formula & space group & case & method & result \\
\hline
CuInS$_{2}$(110) covered by Bi$_{2}$In$_{4}$S$_{9}$(001) & - & - & r2SCAN+rVV10 with HSE06 band edges & valence-band edge of Bi$_{2}$In$_{4}$S$_{9}$ above that of CuInS$_{2}$ -0.718 eV; conduction-band edge of Bi$_{2}$In$_{4}$S$_{9}$ above that of CuInS$_{2}$ 0.398 eV \\
(001) Ba$_{2}$(O$_{2}$)F$_{2}$ surface & C2/m, No. 12 & F-terminated, with Ba beneath & r²SCAN & theoretical forbidden gap width at the crystal surface 3.45 eV \\
Pd$_{2}$AuCd & P4/mmm, No. 123 & - & phonons alone in PBEsol, at 300 K, with spin-orbit coupling & intrinsic (phonon-limited) resistivity ρ$_{e}$-ph at T = 300 K with spin-orbit coupling (SOC) 3.16 μΩ·cm; electron mean free path at 300 K including spin-orbit coupling 42.0 nm \\
Mg$_{4}$Sb$_{2}$O$_{9}$ & P-3c1, No. 165 & at 300 K & r²SCAN & lattice contribution to the thermal conductivity along a within one grain of size 100 nm 6.3 W/m·K; b-axis lattice thermal conductivity of a single 100 nm grain 6.3 W/m·K; κ$_{L}$ along c in a single 100 nm grain 5.6 W/m·K \\